compound, space group, theory, result
LaCu4As3, P4/mmm, r2SCAN, elastic stiffness constant C11 168 GPa; elastic stiffness constant C12 47.9 GPa; elastic stiffness constant C13 83.6 GPa; elastic stiffness constant C33 110 GPa; elastic stiffness constant C44 31.5 GPa; elastic stiffness constant C66 32.3 GPa
C₃₀H₃₀Er₂N₂O₁₆, P1̄, r²SCAN+rVV10, elastic stiffness constant C11 49.8 GPa; elastic stiffness constant C12 22.2 GPa; elastic stiffness constant C13 26.7 GPa; elastic stiffness constant C22 59.5 GPa; elastic stiffness constant C23 12.6 GPa; elastic stiffness constant C33 25.7 GPa
zirconium chromium silicide Zr₂CrSi₂, C2/m, r2SCAN, elastic stiffness constant C46 -1.0 GPa
palladium gold bismuth antimonide Pd₃AuBi₆Sb₂, R3̄, r²SCAN+rVV10, elastic stiffness constant C11 111 GPa; elastic stiffness constant C12 71.9 GPa; elastic stiffness constant C13 70.2 GPa; elastic stiffness constant C33 116 GPa; elastic stiffness constant C44 29.9 GPa; elastic stiffness constant C14 7.9 GPa
Sr₂Ag₃Ga₄Al intermetallic, P4̄m2, r2SCAN, elastic stiffness constant C11 103 GPa; elastic stiffness constant C12 27.8 GPa; elastic stiffness constant C13 52.6 GPa; elastic stiffness constant C33 95.3 GPa; elastic stiffness constant C44 30.5 GPa; elastic stiffness constant C66 22.4 GPa
BaCu3P3, Pm-3n, r2SCAN, elastic stiffness constant C11 103 GPa; elastic stiffness constant C12 78.9 GPa; elastic stiffness constant C44 32.7 GPa
K2 O7 Se2, C2/c, r2SCAN, elastic stiffness constant C11 50.0 GPa; elastic stiffness constant C12 13.2 GPa; elastic stiffness constant C13 15.7 GPa; elastic stiffness constant C22 51.5 GPa; elastic stiffness constant C23 14.5 GPa; elastic stiffness constant C33 51.6 GPa
W4Ni2C, Fd-3m, r2SCAN, elastic stiffness constant C11 554 GPa; elastic stiffness constant C12 217 GPa; elastic stiffness constant C44 146 GPa